r2SCAN run on Ba2Ag3Al4Sn (P-4m2, tetragonal) finished: density of states within about 0.4 eV of the Fermi level = 0.509 states/eV per atom
r2SCAN+SOC run on BiAsSe (Pnma, orthorhombic) finished: density of states within about 0.4 eV of the Fermi level = 0.096 states/eV per atom
PBEsol run on Y3ZrTi2N6 (C2/m, monoclinic) finished: density of states within about 0.4 eV of the Fermi level = 0.306 states/eV per atom, shear modulus (Hill average) = 155.3 GPa, Young's modulus (Hill average) = 377.4 GPa, highest zone-centre vibration of the computed cell = 600.8 cm⁻¹, energy of mixing from YTiN2 and YZrN2 in the R-3m structure = 15.07 meV/atom, Poisson's ratio (Hill average) = 0.215
r2SCAN+SOC run on Hf3NbAl8 (Cm, monoclinic), silicon on the aluminum site (site 2 of 4), 1 in 24 finished: density of states within about 0.4 eV of the Fermi level = 0.418 states/eV per atom
HSE06 run on RuPt6Pd (P4/mmm, tetragonal), neutral platinum vacancy (next to 8 Pt and 4 Ru), 32-atom cell finished: density of states within about 0.4 eV of the Fermi level = 0.895 states/eV per atom
AM05 run on Ta3Ga2N (P4132, cubic), phosphorus on the nitrogen site, 25% P (remark: doubtful: the average over energy may be far from the value at the Fermi level itself, and can even change the other way) finished: density of states within about 0.4 eV of the Fermi level = 0.431 states/eV per atom
HSE06 run on Rh8PbGe5Si2 (P1, triclinic), middle pair finished: density of states within about 0.4 eV of the Fermi level = 0.323 states/eV per atom
rVV10 run on Nb3MoS5Se3 (P3m1, trigonal) finished: density of states within about 0.4 eV of the Fermi level = 0.575 states/eV per atom, shear modulus (Hill average) = 22.48 GPa, Young's modulus (Hill average) = 58.68 GPa, elastic constant C11 = 156.9 GPa, elastic constant C12 = 53.26 GPa, elastic constant C13 = 11.20 GPa
PBEsol run on LaPdGa2 (Cmcm, orthorhombic) finished: density of states within about 0.4 eV of the Fermi level = 0.670 states/eV per atom
HISS run on Ta2ZnAl (Amm2, orthorhombic) finished: density of states within about 0.4 eV of the Fermi level = 0.317 states/eV per atom
optB88-vdW run on ScHf3Te8 (C2/m, monoclinic), neutral nitrogen at an interstitial site, 24-atom cell finished: density of states within about 0.4 eV of the Fermi level = 0.385 states/eV per atom
AM05 run on Zr3Pd4 (R-3, rhombohedral), nickel on the palladium site (site 2 of 3), 1 in 16 finished: density of states within about 0.4 eV of the Fermi level = 0.821 states/eV per atom
r2SCAN run on Ca2Pd3Ag (R-3m, rhombohedral), yttrium on the calcium site, 25% Y finished: density of states within about 0.4 eV of the Fermi level = 0.391 states/eV per atom
r2SCAN run on CaCoSb2 (P4/nmm, tetragonal) finished: density of states within about 0.4 eV of the Fermi level = 0.535 states/eV per atom, spin polarisation near the Fermi level = -8.67 %, largest spin moment on one atom = 1.040 μB
LDA run on Mo3SnS6Se2 (P3m1) finished: density of states within about 0.4 eV of the Fermi level = 0.089 states/eV per atom
HSE06 run on Y4Rh3Au (P4/mmm), neutral Au-on-Rh antisite (site 1 of 2), 32-atom cell finished: density of states within about 0.4 eV of the Fermi level = 0.454 states/eV per atom
HSE12s run on Mg8Ag2In (Imm2, orthorhombic), gallium on the indium site, 1 in 4 finished: density of states within about 0.4 eV of the Fermi level = 0.284 states/eV per atom
revTPSS run on Co2TiSi2 (I4/mmm, tetragonal) finished: density of states within about 0.4 eV of the Fermi level = 0.594 states/eV per atom
MS0 run on FeCo8Ni3 (P-31m, trigonal) finished: density of states within about 0.4 eV of the Fermi level = 0.738 states/eV per atom, spin polarisation near the Fermi level = -50.62 %, largest spin moment on one atom = 2.791 μB
HSE06 run on Hf2Ru6B (Fm-3m), C substituting for B, 1 in 4 finished: density of states within about 0.4 eV of the Fermi level = 0.713 states/eV per atom
r2SCAN run on TiZn2Si (C2/m, monoclinic) finished: density of states within about 0.4 eV of the Fermi level = 0.312 states/eV per atom
PBEsol run on Mn3Pt4Ni (Cmmm, orthorhombic) finished: density of states within about 0.4 eV of the Fermi level = 0.900 states/eV per atom, largest spin moment on one atom = 3.468 μB
HSE06 run on A15 Mo3Sn, arsenic on the tin site, 25% As finished: density of states within about 0.4 eV of the Fermi level = 0.413 states/eV per atom
TM run on NbVMo8Si6 (C2, monoclinic), neutral silicon vacancy (next to 8 Mo, 1 Nb and 1 V), 32-atom cell finished: density of states within about 0.4 eV of the Fermi level = 0.660 states/eV per atom